GaRbTe2 (I4/mcm, no. 140) by r2SCAN+rVV10 → ΔE_f -0.8 eV per atom
MnBiSe2I (C2/m, no. 12) by r2SCAN meta-GGA → ΔE_f -0.7 eV per atom
SnBeCTe (R3m, no. 160) by DFT (PBEsol) (remark: doubtful: it includes the strain energy of another functional's geometry) → ΔE_f 0.7 eV per atom
FeCaBa2O4 (Pmmm, no. 47) by DFT (PBEsol) → ΔE_f -2.2 eV per atom